DFT results

Formula & Space group & Case & Theory & Minimum eigenvalue of the G0W0 electron effective mass tensor [mₑ] & Largest principal electron effective mass (G₀W₀) [mₑ] & Electron DOS effective mass (G0W0) [mₑ] & Assured electron density-of-states effective mass (G0W0) [mₑ] & G0W0 Fermi surface complexity factor for electrons & Assured n-type complexity factor calculated with G0W0 \\
\hline
Rb3BO3 & R-3c & start: r²SCAN, carriers: both & G0W0@r²SCAN & 0.48 & 0.63 & 0.56 & 0.56 & 1 & 1 \\